Lu6PtGe2Si7 [Pm] / DFT-r2SCAN / incompressibility 87 GPa